Calculations on tetragonal Al3AuRh2 (P4/mmm, No. 123) with r²SCAN yield an ε″ (interband, 3 eV) of 9.3 and an ε″ (interband, 5 eV) of 5.5.
With r²SCAN+rVV10 with HSE06 band edges, we obtain for Fm-3m Mg2Ge(111) on I-42d CuAlS2(110) a valence band offset of Mg2Ge with respect to CuAlS2 of 1.90 eV and a conduction band offset of Mg2Ge with respect to CuAlS2 of -0.814 eV.
Calculations on tetragonal InIr3Ti2 (P4/mmm, No. 123) with r²SCAN yield an unscreened intraband plasma energy of 4.21 eV, a lowest of the three principal unscreened plasma energies of 4.04 eV, a lowest bulk plasmon energy of 12.34 eV, a total solar absorptance of an opaque surface of 43 %, a luminous transmittance T_lum for a 10 nm thin film of 17 % and a bandwidth of hyperbolic dispersion of 0.00 eV.
With Hartree-Fock, we obtain for monoclinic Ag4C4N4Te3S (Pm, No. 6) a strong-absorption edge at α = 10 × 10⁴ cm⁻¹ of 8.933 eV, an optical reflectivity at a wavelength of 589 nm of 6.879 %, a 589 nm refractive index of 1.711, a 193 nm refractive index of 1.880 and an optical extinction coefficient at a wavelength of 193 nm of 0.000.
With r²SCAN, we obtain for rhombohedral VGa3O7 (R3m, No. 160) (biaxially strained by +1% in the (11-20) plane) a volume per atom of 12.0 Å3/atom.
Calculations on rhombohedral In2Cd3S6 (R3, No. 146) with r²SCAN+rVV10 yield a mean Bader charge on cadmium atoms of 0.91 e, a mean Bader charge on indium atoms of 1.35 e and a mean Bader charge on sulfur atoms of -0.91 e.
With r²SCAN+U+rVV10, we obtain for beta-CrTl4I6 a distance to the convex hull of 0.0 meV atom⁻¹, a density of 6.81 g cm⁻³ and a formation energy E_f calculated with spin–orbit coupling (SOC) of -0.623 eV per atom.
Calculations on orthorhombic HfBa5N4F2 (Amm2, No. 38) with r²SCAN yield an elastic constant C44 of 15.4 GPa, an elastic constant C55 of 18.4 GPa and an elastic constant C66 of 19.9 GPa.
With G0W0 from r²SCAN, plus r²SCAN's shift by spin-orbit coupling, we obtain for orthorhombic ZrSrO3 (Pnma, No. 62) (r2SCAN-optimized structure) a computed band-gap energy of 5.89 eV.
With r²SCAN + SOC, we obtain for wurtzite GaP a ni(900 K) of 3.3e+15 cm⁻³.
With r²SCAN+rVV10, we obtain for tetragonal AgDyTe2 (P-421m, No. 113) (at T = 300 K) a 50% thermal conductivity accumulation frequency of 23 cm⁻¹ and a 90% thermal conductivity accumulation frequency of 77 cm⁻¹.
With r²SCAN, we obtain for the (110) facet of cubic Al2Pd (Fm-3m, No. 225) (top layer Al2Pd, then Al2Pd) a vacuum work function of 4.56 eV.